First-principles data

ordered Hf$_{0.25}$Zr$_{0.75}$S$_2$ [#166]
functional: HSE06+SOC
undoped conductivity over relaxation time (a, 900 K): 0.00076 ×10¹⁸ per Ω m s
undoped conductivity over relaxation time (c, 900 K): 0.00076 ×10¹⁸ per Ω m s

Ba$_2$HfSe$_4$ [#139]
functional: r²SCAN+SOC
remark: The undoped crystal's own electrons and holes change the coefficient by 10 μV/K or more up to 10¹⁸ per cm³ at 600 K and up to 10¹⁹ at 900 K, and the second set's often at heavier doping and lower temperature too. Those values, of which some even have their sign reversed, hang on the gap, and on giving electrons and holes the same relaxation time. r2SCAN usually makes a gap too narrow. HSE06 gives these bands a gap of 1.12 eV
undoped conductivity over relaxation time (600 K): 0.0066 ×10¹⁸ per Ω m s
undoped conductivity over relaxation time (900 K): 0.15 ×10¹⁸ per Ω m s